Computed values

RhCo (R-3m)
functional: DFT (r2SCAN)
cell volume (hexagonal axes, 6 atoms): 76.08 Å³

zirconium titanate (ZrTiO4) (#109)
functional: DFT (PBEsol)
cell volume: 276.7 Å³
number of atoms in the cell: 24

La2PdCuGe2 (#187)
functional: DFT (r2SCAN)
cell volume (6 atoms): 136.1 Å³

Th2Zn17 (#166)
functional: DFT (r2SCAN)
cell volume (hexagonal axes): 909.1 Å³
number of atoms in the cell: 57

niobium(IV) oxide (NbO2) (#205)
functional: DFT (r2SCAN)
cell volume (12 atoms): 129.0 Å³

Pd6BiAs2 (#189)
functional: DFT (r2SCAN)
cell volume: 150.1 Å³
number of formula units Z: 1

barium calcium tungsten oxide (Ba2CaWO6) (#12)
functional: PET-OMAD-S+D3(BJ) (machine-learned potential)
cell volume: 286.0 Å³
number of formula units Z: 2

face-centered cubic copper
functional: EAM (force field)
cell volume: 47.24 Å³
number of atoms in the cell: 4

BiScTeO6 (#163)
functional: DFT (r2SCAN)
cell volume: 243.0 Å³
number of formula units Z: 2

diantimony triselenide (Sb2Se3) (#12)
functional: PET-OMat-S+D3(BJ) (machine-learned potential)
cell volume: 264.6 Å³
number of formula units Z: 2

TaZr2TiSi8 (#38)
functional: DFT (r2SCAN)
cell volume: 374.5 Å³
number of atoms in the cell: 24
volume per atom: 15.60 Å³

NbVAu2 (#123)
functional: HSE03
cell volume (4 atoms): 65.16 Å³
volume per atom: 16.29 Å³

Ti3Ga5 (#47)
functional: r2SCAN+SOC
cell volume (Z = 1): 123.5 Å³

Hf3VN4 (#25)
functional: r2SCAN+rVV10
cell volume: 86.38 Å³
number of atoms in the cell: 8
volume per atom: 10.80 Å³

BaCdAsF (#129)
functional: r2SCAN+rVV10
cell volume (8 atoms): 183.7 Å³

diniobium pentoxide (Nb2O5) (#2)
functional: HSE06+D3
cell volume: 92.62 Å³
number of atoms in the cell: 7

CsCl-type LiHg (Pm-3m)
functional: DFT (PBE)
cell volume: 37.07 Å³
number of atoms in the cell: 2

NaSn2(PO4)3 (#148)
functional: DFT (r2SCAN)
cell volume (hexagonal axes, 108 atoms): 1429 Å³

In3Ga3N5As (#156)
functional: PET-OMat-S (machine-learned potential)
cell volume: 188.7 Å³
number of formula units Z: 1

In2GaAlN2P2 (#6)
functional: DFT (r2SCAN)
cell volume: 285.1 Å³
number of atoms in the cell: 16

Ta4Re3Ir (#47)
functional: PET-OMAD-S (machine-learned potential)
cell volume: 127.3 Å³
number of atoms in the cell: 8

Cs4ZnAs2 (#166)
functional: DFT (PBEsol)
cell volume (hexagonal axes, 21 atoms): 917.0 Å³

Ca10Ge16B6O51 (#32)
functional: MS2
cell volume (Z = 2): 1882 Å³
volume per atom: 11.34 Å³

Li3AsSSe3 (#8)
functional: DFT (PBEsol)
cell volume: 359.1 Å³
number of formula units Z: 2
volume per atom: 22.44 Å³